First-principles data

According to PET-OMat-S (machine-learned potential), Sr2MnTeO6 (I4/m) (remark: not the ground state) has a volume of the unit cell (Z = 2) of 270.0 Å³.

At the PBE+U level, Hf2MnCdO6 (Pmc2_1) shows a cell volume (Z = 2) of 247.4 Å³.

According to SevenNet-0 (machine-learned potential), ordered Hf0.75Ti0.25O2 (P-4m2) has a cell volume of 131.8 Å³ and a number of atoms in the cell of 12.

At the PBEsol level, Mg2Pb2S3Se (R3m) shows a unit cell volume (hexagonal axes) of 683.5 Å³ and a number of formula units Z of 3.